Simulation summary

| Crystal | Symmetry | Functional | Remark | Result |
|---|---|---|---|---|
| Ca3LaNi2Co2N4 | P-4 | r2SCAN meta-GGA | - | total magnetic moment 2.92 μB/formula unit |
| sursassite (Mn2Al3Si3O11(OH)3) | - | vdW-DF2 | in its own antiferromagnetic order | net magnetic moment 0.00 μB per formula unit |
| CoSi | Pmmn, No. 59 | DFT (PBE) | - | total magnetic moment 0.32 μB per formula unit |
| Hf2Ta4VW6 | R-3m, No. 166 | r2SCAN meta-GGA | - | magnetic moment 0.00 μB per formula unit |
| TaRuH3 | Pm-3m | r2SCAN meta-GGA | - | total magnetic moment 0.00 μB per formula unit |
| ZnCoSi2O6 | C2/c, No. 15 | r²SCAN+U | - | net magnetic moment 0.00 μB/formula unit |
| SrCr2O4 | P2_1/m, No. 11 | r²SCAN+U | - | total magnetic moment 0.00 μB/formula unit |
| Zr4Fe7Ge6 | Im-3m, No. 229 | SOGGA11 | doubtful; other calculations of this phase find no net moment | total spin moment 4.76 μB/formula unit |